Calculated properties

DFT-PBE run on BeCr2O4 (Fd-3m) finished: bulk modulus = 195 GPa
r2SCAN+rVV10 run on Rb2NiBr6 (I4/mmm) finished: calculated EP at the smallest direct gap = 3.09 eV, calculated offset of the absorption edge above Eg = 0.12 eV